First-principles data

RbCa4P3 (R-3m); r²SCAN+rVV10; magnetic moment per formula unit: 0.00 μB